Simulation summary

With r2SCAN meta-GGA, we obtain for FeAsP [Pmn21] an iron electric field gradient (Vzz) of 10.2 ×10²¹ V/m², an EFG asymmetry (Fe) of 0.96, an arsenic electric field gradient (Vzz) of -18.3 ×10²¹ V/m², an EFG asymmetry (As) of 0.83, a magnitude of the As quadrupole coupling constant of 137 MHz and a highest NQR transition frequency for As of 76.0 MHz.
Calculations on cubic Co₂PtTe₄ [Fd3̄m] with r2SCAN meta-GGA yield a cobalt electric field gradient (Vzz) of -1.52 ×10²¹ V/m², an EFG asymmetry (Co) of 0.00, a magnitude of the Co quadrupole coupling constant of 15.5 MHz, a highest NQR transition frequency for Co of 3.31 MHz, a platinum electric field gradient (Vzz) of 0.00 ×10²¹ V/m² and a tellurium electric field gradient (Vzz) of 9.62 ×10²¹ V/m².
With r2SCAN meta-GGA, we obtain for trigonal CaMgZnF₆ [P3̄1c] a calcium electric field gradient (Vzz) of -0.49 ×10²¹ V/m², an EFG asymmetry (Ca) of 0.00, a magnitude of the Ca quadrupole coupling constant of 0.485 MHz, a highest NQR transition frequency for Ca of 0.104 MHz, a magnesium electric field gradient (Vzz) of 0.34 ×10²¹ V/m² and an EFG asymmetry (Mg) of 0.00.
With r2SCAN meta-GGA, we obtain for tetragonal Nb₂Rh₂GaBi [I4̄2d] a gallium electric field gradient (Vzz) of -1.29 ×10²¹ V/m², an EFG asymmetry (Ga) of 0.00, a magnitude of the Ga quadrupole coupling constant of 5.33 MHz, a highest NQR transition frequency for Ga of 2.66 MHz, a bismuth electric field gradient (Vzz) of 5.17 ×10²¹ V/m² and an EFG asymmetry (Bi) of 0.00.
With r²SCAN+U, we obtain for groatite (NaCaMn₂(HPO₄)₂(PO₄)) a sodium electric field gradient (Vzz) of -1.15 ×10²¹ V/m², an EFG asymmetry (Na) of 0.26, a magnitude of the Na quadrupole coupling constant of 2.88 MHz, a highest NQR transition frequency for Na of 1.46 MHz, a calcium electric field gradient (Vzz) of -2.32 ×10²¹ V/m² and an EFG asymmetry (Ca) of 0.05.
Calculations on EuCuSb [P63/mmc] with r2SCAN meta-GGA yield a europium electric field gradient (Vzz) of -1.42 ×10²¹ V/m², an EFG asymmetry (Eu) of 0.00, a magnitude of the Eu quadrupole coupling constant of 31.1 MHz, a highest NQR transition frequency for Eu of 9.32 MHz, a copper electric field gradient (Vzz) of 6.70 ×10²¹ V/m² and an EFG asymmetry (Cu) of 0.00.
Calculations on orthorhombic Mg₂Ag₅Ga₄ [Immm] with r2SCAN meta-GGA yield a magnesium electric field gradient (Vzz) of 0.90 ×10²¹ V/m², an EFG asymmetry (Mg) of 0.55, a magnitude of the Mg quadrupole coupling constant of 4.34 MHz, a highest NQR transition frequency for Mg of 1.23 MHz, a gallium electric field gradient (Vzz) of -7.22 ×10²¹ V/m² and an EFG asymmetry (Ga) of 0.07.
With r2SCAN meta-GGA, we obtain for Mg2Ru2Ga [P4/mbm] a magnesium electric field gradient (Vzz) of 1.96 ×10²¹ V/m², an EFG asymmetry (Mg) of 0.69, a magnitude of the Mg quadrupole coupling constant of 9.45 MHz, a highest NQR transition frequency for Mg of 2.63 MHz, a ruthenium electric field gradient (Vzz) of -7.52 ×10²¹ V/m² and an EFG asymmetry (Ru) of 0.67.
With r²SCAN+rVV10, we obtain for monoclinic C₆H₄Br₂ClN [P2₁/c] a nitrogen electric field gradient (Vzz) of -8.61 ×10²¹ V/m², an EFG asymmetry (N) of 0.29, a magnitude of the N quadrupole coupling constant of 4.26 MHz, a highest NQR transition frequency for N of 3.50 MHz, a chlorine electric field gradient (Vzz) of 35.3 ×10²¹ V/m² and an EFG asymmetry (Cl) of 0.11.
Calculations on tetragonal Rh₂IrInB [P4/mmm] with r2SCAN meta-GGA yield an indium electric field gradient (Vzz) of 1.69 ×10²¹ V/m², an EFG asymmetry (In) of 0.00, a magnitude of the In quadrupole coupling constant of 31.5 MHz and a highest NQR transition frequency for In of 5.24 MHz.
Calculations on hexagonal K₅CuAs₂ [P6₃/mmc] with r²SCAN+rVV10 yield a copper electric field gradient (Vzz) of -9.01 ×10²¹ V/m², an EFG asymmetry (Cu) of 0.00, a magnitude of the Cu quadrupole coupling constant of 47.9 MHz, a highest NQR transition frequency for Cu of 24.0 MHz, an arsenic electric field gradient (Vzz) of 0.37 ×10²¹ V/m² and an EFG asymmetry (As) of 0.00.
With r²SCAN+rVV10, we obtain for monoclinic C₈H₁₂CdN₁₀O₂ [Cc] a cadmium electric field gradient (Vzz) of -9.14 ×10²¹ V/m² and an EFG asymmetry (Cd) of 0.70.
With r²SCAN+rVV10, we obtain for rhombohedral HfHSeI [R3m] a hafnium electric field gradient (Vzz) of 3.57 ×10²¹ V/m², an EFG asymmetry (Hf) of 0.00, a magnitude of the Hf quadrupole coupling constant of 291 MHz, a highest NQR transition frequency for Hf of 62.4 MHz, a hydrogen electric field gradient (Vzz) of -0.54 ×10²¹ V/m² and an EFG asymmetry (H) of 0.00.
With r2SCAN meta-GGA, we obtain for monoclinic Ba₂RhRuO₆ [C2/m] a ruthenium electric field gradient (Vzz) of 0.40 ×10²¹ V/m², an EFG asymmetry (Ru) of 0.76, a magnitude of the Ru quadrupole coupling constant of 4.46 MHz and a highest NQR transition frequency for Ru of 1.23 MHz.
With r2SCAN meta-GGA, we obtain for Sr3Ga2Al [P21/c] an aluminum electric field gradient (Vzz) of 1.57 ×10²¹ V/m², an EFG asymmetry (Al) of 0.45, a magnitude of the Al quadrupole coupling constant of 5.55 MHz and a highest NQR transition frequency for Al of 1.61 MHz.
With r2SCAN meta-GGA, we obtain for tetragonal VRhPdZn [P4mm] a palladium electric field gradient (Vzz) of 2.74 ×10²¹ V/m², an EFG asymmetry (Pd) of 0.03, a magnitude of the Pd quadrupole coupling constant of 43.7 MHz, a highest NQR transition frequency for Pd of 13.1 MHz, a zinc electric field gradient (Vzz) of -0.83 ×10²¹ V/m² and an EFG asymmetry (Zn) of 0.30.
With r²SCAN+rVV10, we obtain for stannite Cu2HgGeTe4 [I-42m] a copper electric field gradient (Vzz) of -0.68 ×10²¹ V/m², an EFG asymmetry (Cu) of 0.00, a magnitude of the Cu quadrupole coupling constant of 3.60 MHz, a highest NQR transition frequency for Cu of 1.80 MHz and an EFG asymmetry (Ge) of 0.00.
With r2SCAN meta-GGA, we obtain for Ca2B2O5 [P-1] a calcium electric field gradient (Vzz) of 1.93 ×10²¹ V/m², an EFG asymmetry (Ca) of 0.09, a magnitude of the Ca quadrupole coupling constant of 1.91 MHz, a highest NQR transition frequency for Ca of 0.408 MHz, a boron electric field gradient (Vzz) of 2.47 ×10²¹ V/m² and an EFG asymmetry (B) of 0.81.
With r2SCAN meta-GGA, we obtain for La2CuAsS5 [Cmc21] a copper electric field gradient (Vzz) of 4.30 ×10²¹ V/m², an EFG asymmetry (Cu) of 0.36, a magnitude of the Cu quadrupole coupling constant of 22.9 MHz, a highest NQR transition frequency for Cu of 11.7 MHz, an arsenic electric field gradient (Vzz) of -4.27 ×10²¹ V/m² and an EFG asymmetry (As) of 0.63.
With r2SCAN meta-GGA, we obtain for tetragonal SrMgCuSi₂ [I4̄m2] a strontium electric field gradient (Vzz) of 2.47 ×10²¹ V/m², an EFG asymmetry (Sr) of 0.00, a magnitude of the Sr quadrupole coupling constant of 18.2 MHz, a highest NQR transition frequency for Sr of 3.04 MHz, a magnesium electric field gradient (Vzz) of -0.83 ×10²¹ V/m² and an EFG asymmetry (Mg) of 0.00.
With r2SCAN meta-GGA, we obtain for Mg2HfSn [P4/mmm] a magnesium electric field gradient (Vzz) of 1.64 ×10²¹ V/m², an EFG asymmetry (Mg) of 1, a magnitude of the Mg quadrupole coupling constant of 7.91 MHz, a highest NQR transition frequency for Mg of 2.09 MHz, a hafnium electric field gradient (Vzz) of -4.14 ×10²¹ V/m² and an EFG asymmetry (Hf) of 0.00.
With r2SCAN meta-GGA, we obtain for Y2Pt2Ga [C2/c] an yttrium electric field gradient (Vzz) of 5.02 ×10²¹ V/m², an EFG asymmetry (Y) of 0.67, a gallium electric field gradient (Vzz) of -3.54 ×10²¹ V/m², an EFG asymmetry (Ga) of 0.12, a magnitude of the Ga quadrupole coupling constant of 14.6 MHz and a highest NQR transition frequency for Ga of 7.33 MHz.
With r2SCAN meta-GGA, we obtain for tetragonal SmPtSi [I4₁md] a silicon electric field gradient (Vzz) of 1.89 ×10²¹ V/m² and an EFG asymmetry (Si) of 0.41.
Calculations on Ca2Au2Sn [P4/mbm] with r2SCAN meta-GGA yield a calcium electric field gradient (Vzz) of 1.85 ×10²¹ V/m², an EFG asymmetry (Ca) of 0.11, a magnitude of the Ca quadrupole coupling constant of 1.82 MHz, a highest NQR transition frequency for Ca of 0.390 MHz, a tin electric field gradient (Vzz) of 5.91 ×10²¹ V/m² and an EFG asymmetry (Sn) of 0.00.
Calculations on tetragonal K₂NaTcO₄ [I4̄] with r2SCAN meta-GGA yield a sodium electric field gradient (Vzz) of 0.71 ×10²¹ V/m², an EFG asymmetry (Na) of 0.00, a magnitude of the Na quadrupole coupling constant of 1.78 MHz, a highest NQR transition frequency for Na of 0.889 MHz, a technetium electric field gradient (Vzz) of 3.88 ×10²¹ V/m² and an EFG asymmetry (Tc) of 0.00.
Calculations on tetragonal Zr₃AgZn₂ [P4/mmm] with r2SCAN meta-GGA yield a silver electric field gradient (Vzz) of -3.34 ×10²¹ V/m², an EFG asymmetry (Ag) of 0.00, a zinc electric field gradient (Vzz) of -0.73 ×10²¹ V/m², an EFG asymmetry (Zn) of 0.00, a magnitude of the Zn quadrupole coupling constant of 2.16 MHz and a highest NQR transition frequency for Zn of 0.648 MHz.
With r²SCAN+U+rVV10, we obtain for monoclinic KCaTiCl₆ [C2/c] a potassium electric field gradient (Vzz) of -0.37 ×10²¹ V/m², an EFG asymmetry (K) of 0.59, a magnitude of the K quadrupole coupling constant of 0.532 MHz, a highest NQR transition frequency for K of 0.281 MHz, a calcium electric field gradient (Vzz) of 1.02 ×10²¹ V/m² and an EFG asymmetry (Ca) of 0.23.
With r²SCAN+rVV10, we obtain for monoclinic Cu₂CdGeTe₂Se₂ [C2] a copper electric field gradient (Vzz) of -1.20 ×10²¹ V/m², an EFG asymmetry (Cu) of 0.35, a magnitude of the Cu quadrupole coupling constant of 6.38 MHz, a highest NQR transition frequency for Cu of 3.25 MHz, a cadmium electric field gradient (Vzz) of 2.82 ×10²¹ V/m² and an EFG asymmetry (Cd) of 0.08.
With r²SCAN+U+rVV10, we obtain for InCrSn2Cl8 [P-1] an indium electric field gradient (Vzz) of -5.64 ×10²¹ V/m², an EFG asymmetry (In) of 0.11, a magnitude of the In quadrupole coupling constant of 105 MHz, a highest NQR transition frequency for In of 17.5 MHz, a chromium electric field gradient (Vzz) of 2.61 ×10²¹ V/m² and an EFG asymmetry (Cr) of 0.16.
Calculations on tetragonal C₁₂H₃₆Br₂P₄Tc [I4̄2m] with r²SCAN+rVV10 yield a bromine electric field gradient (Vzz) of 31.1 ×10²¹ V/m², an EFG asymmetry (Br) of 0.20, a magnitude of the Br quadrupole coupling constant of 232 MHz and a highest NQR transition frequency for Br of 117 MHz.
With r²SCAN+rVV10, we obtain for FrKPo4 [P4/mmm] a polonium electric field gradient (Vzz) of -151 ×10²¹ V/m² and an EFG asymmetry (Po) of 0.01.
Calculations on Ba3Fe2O7 [I4/mmm] with r²SCAN+U yield an iron electric field gradient (Vzz) of -3.32 ×10²¹ V/m² and an EFG asymmetry (Fe) of 0.00.